crystal, symmetry, functional, result
La3AgSn3, C2/m, DFT (r2SCAN), Fermi-level density of states g(EF) in the presence of SOC 0.46 per eV per atom
monoclinic Sc4Co2In5, P2/m, DFT (r2SCAN), ρλ product along the least favorable axis 35.0 ×10⁻¹⁶ Ω m²; degree of transport spin polarisation 13 %
C10H17AuCuN6O, P-1, r²SCAN+rVV10, minimum oxygen–hydrogen bond distance d_min 0.97 Å; minimum carbon–hydrogen bond distance d_min 1.09 Å; minimum carbon–nitrogen bond distance d_min 1.16 Å; minimum copper–oxygen bond distance d_min 1.94 Å; minimum gold–carbon bond distance d_min 1.99 Å
Pd6GaGe, I-42m, DFT (r2SCAN), 400–700 nm absorption cross section per volume of a sphere in water in the small-particle limit 16 μm²/μm³; 700–1350 nm absorption cross section per volume of a sphere in water in the small-particle limit 3.8 μm²/μm³